Within PBE+U, Li$_{4}$TaCo$_{3}$O$_{8}$ (space group R$\bar{3}$m) (remark: another spin order may be lower) is found to have a total magnetization per formula unit of 10.00 μ_B.